Calculations on Cu₃Al₂ (R3̄m) with PET-MAD-S 1.6 (machine-learned potential) yield a unit cell volume (hexagonal axes, 15 atoms) of 197.3 Å³.
With DFT-LDA, we obtain for ScGe₂InSe₅ (P3m1) a volume of the unit cell (Z = 1) of 209.2 Å³.
Calculations on CaZrC₄ (P1̄) with SevenNet-0 (machine-learned potential) yield a unit cell volume of 79.91 Å³, a number of atoms in the cell of 6 and a volume per atom of 13.32 Å³.
Calculations on YbCd2P2 (P-3m1) with r2SCAN meta-GGA yield a cell volume V of 109.1 Å³, a number of atoms in the cell of 5 and a volume per atom of 21.83 Å³.
Calculations on ZnTi₂O₄ (Cmcm) with GGA-PBEsol yield a unit cell volume of 271.8 Å³ and a number of formula units Z of 4.
Calculations on InGaHfCl₆ (P312) with r²SCAN+rVV10 yield a unit-cell volume of 274.2 Å³ and a number of formula units Z of 1.
With r2SCAN meta-GGA, we obtain for TaNO (I41md) a cell volume V (Z = 4) of 157.8 Å³.
Calculations on B4 ZnO with GGA-PBE yield a cell volume of 49.86 Å³ and a number of formula units Z of 2.
Calculations on ordered Mg₀.₅Cd₀.₅Se (I4̄2d) with r²SCAN+D3(BJ)+SOC yield a unit cell volume of 432.7 Å³ and a number of atoms in the cell of 16.
With r²SCAN+rVV10, we obtain for TbCrSe3 (Pnma) a unit cell volume (20 atoms) of 414.6 Å³.
With PET-OMAD-S (machine-learned potential), we obtain for AgPdAl₂ (Fm3̄m) a volume of the conventional unit cell (16 atoms) of 238.1 Å³.
Calculations on Rb (Im-3m) with GGA-PBEsol yield a unit cell volume of 173.0 Å³, a number of atoms in the cell of 2 and a volume per atom of 86.50 Å³.